Simulation summary

compound & space group & method & relative width of the superconducting gap distribution on the Fermi surface (r2SCAN functional) [%] & intrinsic coherence length ξ$_{0}$ from r²SCAN [nm] & r2SCAN London penetration depth λ$_{L}$ in the clean limit [nm] & r2SCAN product λ⟨ω²⟩ of EPC constant and mean square phonon frequency [meV²] & logarithmic average phonon frequency ω$_{log}$ [meV] \\
\hline
Zr4CN3 & R-3m & r2SCAN meta-GGA & 50 & 92 & 37 & 1116 & 31.6 \\